Calculated properties

- MgNi3O7 [R-3]: r2SCAN+U net moment per formula unit 0.00 μB
- Sr4Ca2Au2Pb [#71]: r2SCAN meta-GGA total spin moment 0.00 μB/formula unit
- Ba8AgP5 [#17]: r2SCAN+rVV10 magnetic moment 0.00 μB/formula unit
- CsMn2Br6 [C2/m]: r2SCAN+U+rVV10 magnetic moment 9.0 μB/formula unit
- YIrSi3 [I4mm]: r2SCAN meta-GGA net moment per formula unit 0.00 μB
- LiIn2AsS2 [I-4m2]: r2SCAN+rVV10 total magnetic moment 0.00 μB per formula unit
- TaMoTe4 [#189]: r2SCAN+rVV10 net magnetic moment 0.00 μB/formula unit
- MoNi4 [#87]: r2SCAN meta-GGA net magnetisation 0.00 μB per formula unit